{"compound": "MnCaCl6", "space_group": "C2", "method": "r²SCAN+U+rVV10", "magnetic moment per formula unit [μB]": 3.00}
{"compound": "BeAlAsTe", "space_group": "Pca21", "method": "HSE06", "magnetic moment per formula unit [μB]": 0.00}
{"compound": "ThGeS", "space_group": "I4/mmm", "method": "r2SCAN", "magnetic moment per formula unit [μB]": 0.00}
{"compound": "Co2Fe3LiO8", "space_group": "R3m", "method": "r2SCAN", "remark": "another spin order may be lower", "magnetic moment per formula unit [μB]": 11.00}
{"compound": "Ta4USi3", "space_group": "I4/mcm", "method": "PBE", "magnetic moment per formula unit [μB]": 0.57}
{"compound": "Pt3Pd2Co3", "space_group": "P3m1", "method": "HSE06", "remark": "another spin order may be lower", "magnetic moment per formula unit [μB]": 8.13}
{"compound": "perovskite NiTlO3", "method": "r²SCAN+U", "magnetic moment per formula unit [μB]": 1.0}
{"compound": "NiCe2BaS5", "space_group": "I4/mcm", "method": "r2SCAN", "magnetic moment per formula unit [μB]": 0.00}